Simulation summary

| Formula | Space group | Functional | Remark | Result | expt. |
|---|---|---|---|---|---|
| TlGeS₃ | P3̄1m | r2SCAN+D3(BJ) | - | ρ_calc 5.328 g/cm³; mean nearest-neighbour distance 2.323 Å; length of lattice vector a 6.401 Å; unit-cell edge length c 6.555 Å; average nearest-neighbor distance at the 6-coordinate Tl site 2.764 Å | - |
| Ag₂ScCl₇ | P1̄ | r2SCAN+rVV10 | - | ρ_calc 3.49 g/cm³; ΔE vs. competing phases 28 meV/atom; energy of cohesion 3.30 eV/atom | - |
| LaNiO₂(O₂) | P1̄ | r2SCAN+U | - | ρ_calc 5.62 g/cm³; ΔE vs. competing phases 169 meV/atom | - |
| PtZrIrS5 | P3m1 | r2SCAN+rVV10 | - | ρ_calc 6.55 g/cm³; ΔE vs. competing phases 130 meV/atom; energy of cohesion 5.26 eV/atom; total DOS at the Fermi energy 0.27 per eV per atom | - |
| VRu₂B | P1̄ | r2SCAN | - | ρ_calc 9.65 g/cm³; ΔE vs. competing phases 63 meV/atom; energy of cohesion 6.26 eV/atom; total DOS at the Fermi energy 0.56 per eV per atom | - |
| Ag₂CdSnTe₄ | I4̄2m | r2SCAN+rVV10 | - | ρ_calc 5.95 g/cm³; ΔE vs. competing phases 24 meV/atom; energy of cohesion 2.84 eV/atom | - |
| RbPbBi | Pnma | r2SCAN | - | ρ_calc 6.32 g/cm³; ΔE vs. competing phases 38 meV/atom; energy of cohesion 2.30 eV/atom | - |
| wurtzite-stannite Cu₂HgSiS₄ | - | r2SCAN | - | ρ_calc 5.23 g/cm³; ΔE vs. competing phases -2 meV/atom; energy of cohesion 3.59 eV/atom | density = 5.2271 g/cm³ (orthorhombic, X-ray density) |
| Sc₃Ti₄WN₈ | I4/mmm | r2SCAN | - | ρ_calc 6.37 g/cm³; energy of cohesion 6.61 eV/atom; total DOS at the Fermi energy 0.36 per eV per atom | - |
| Mn₃Al₄ | Immm | r2SCAN | - | ρ_calc 4.49 g/cm³; ΔE vs. competing phases 121 meV/atom; energy of cohesion 3.62 eV/atom; total DOS at the Fermi energy 0.53 per eV per atom | - |
| AuSb₂Xe₂F₁₂ | P1̄ | r2SCAN+rVV10 | - | ρ_calc 5.17 g/cm³; ΔE vs. competing phases -8 meV/atom; energy of cohesion 3.14 eV/atom | - |
| LiSr₂CuO₄ | P4/mmm | r2SCAN | - | ρ_calc 4.908 g/cm³; mean nearest-neighbour distance 2.069 Å; length of lattice vector a 5.532 Å; unit-cell edge length c 3.424 Å; average nearest-neighbor distance at the 4-coordinate Cu site 1.859 Å | - |
| Ba₃Ge₂ | R3̄ | r2SCAN | - | ρ_calc 4.65 g/cm³; energy of cohesion 3.39 eV/atom; total DOS at the Fermi energy 0.502 per eV per atom | - |
| non-crystalline Al₀.₆₁Mg₀.₁₇P₀.₁₄Si₀.₀₈O₁.₅₉₅ | - | r2SCAN+rVV10 | a learned potential made the glass | density d 2.98 g/cm³ | - |
| In₃Ga₅O₁₂ | Ia3̄d | r2SCAN | - | ρ_calc 6.62 g/cm³; ΔE vs. competing phases 44 meV/atom; energy of cohesion 4.73 eV/atom | - |
| Li2VSiO5 | P4/nmm | r2SCAN+U | - | ρ_calc 3.21 g/cm³; ΔE vs. competing phases -5 meV/atom | - |
| non-crystalline S₃₄Sb₁₉Se₄₇ | - | r2SCAN+rVV10 | - | volumetric mass density 4.066 g/cm³; average bond length 2.437 Å | - |
| Cs₂KNa₃F₆ | C2 | r2SCAN | - | ρ_calc 3.618 g/cm³; mean nearest-neighbour distance 2.393 Å; length of lattice vector a 6.113 Å; b-axis lattice constant 12.18 Å; unit-cell edge length c 6.121 Å; angle between the a and c axes of the conventional cell 100.6 ° | - |
| Ag₂HfTiO₅ | P1 | r2SCAN | - | ρ_calc 7.21 g/cm³; ΔE vs. competing phases 40 meV/atom; energy of cohesion 5.83 eV/atom | - |
| Sc₇Ga₂Te₂ | Imm2 | r2SCAN | - | ρ_calc 4.70 g/cm³ | - |
| non-crystalline Zn₀.₆₁Sn₀.₃₉O₁.₃₉ | - | r2SCAN+rVV10 | a learned potential made the glass | volumetric mass density 6.142 g/cm³; elastic modulus (E) 111.311 GPa; mean cation coordination number 4.907; average bond length 2.027 Å; ΔE_form -1.666 eV/atom | - |
| PtBr2F2 | P21/c | rev-vdW-DF2 | - | ρ_calc 6.48 g/cm³; ΔE vs. competing phases 36 meV/atom | - |
| wolframite-type ScNbO₄ | P2/c | r2SCAN+rVV10 | - | ρ_calc 4.84 g/cm³; ΔE vs. competing phases -54 meV/atom; energy of cohesion 7.12 eV/atom | - |
| VCr₂CoAs₃ | P3̄m1 | r2SCAN+rVV10 | - | ρ_calc 6.90 g/cm³; ΔE vs. competing phases 150 meV/atom; energy of cohesion 4.08 eV/atom; total DOS at the Fermi energy 0.43 per eV per atom | - |